Cu3PtRuTa [R3m, rhombohedral] | r2SCAN meta-GGA | density of states within about 0.4 eV of the Fermi energy 0.790 states/eV per atom
Nb2MoCN2 [Amm2] | DFT-LDA | density of states within about 0.4 eV of the Fermi energy 0.224 states/eV per atom
Ta3Si5C8 [P3m1], N substituting for C (site 3 of 8), 12.5% N | r²SCAN-L | density of states within about 0.4 eV of the Fermi energy 0.318 states/eV per atom
Ti2AgAu [P2/m], 4 + 4 superlattice | v2-sregTM | density of states within about 0.4 eV of the Fermi energy 0.882 states/eV per atom | degree of spin polarisation around EF 18.40 % | maximum local spin moment 0.850 Bohr magnetons
Y3Rh3In2 [P63/mcm] | HSE12s | density of states within about 0.4 eV of the Fermi energy 0.523 states/eV per atom
GaGe3Pd4Y2 [C222, orthorhombic] | BEEF-vdW | density of states within about 0.4 eV of the Fermi energy 0.510 states/eV per atom
MgWSe4 [P2/c] | DFT-LDA | density of states within about 0.4 eV of the Fermi energy 0.325 states/eV per atom
NbNiPt [Pma2, orthorhombic], fixed NbCuNi cell | SOGGA | density of states within about 0.4 eV of the Fermi energy 1.063 states/eV per atom
AsP3Sb4Y8 [I4/mmm, tetragonal] | HSE06 hybrid DFT | density of states within about 0.4 eV of the Fermi energy 0.078 states/eV per atom
AgAl4Co2Ir [C2, monoclinic] | DFT (PBEsol) | density of states within about 0.4 eV of the Fermi energy 0.481 states/eV per atom | energy relative to the R-3m ordering -4.427 meV atom⁻¹
HfLi2Zn3 [P4/mmm, tetragonal] | r²SCAN+SOC | density of states within about 0.4 eV of the Fermi energy 0.459 states/eV per atom
Ru6TaTi5 [Cmmm, orthorhombic] | AM05 | density of states within about 0.4 eV of the Fermi energy 0.493 states/eV per atom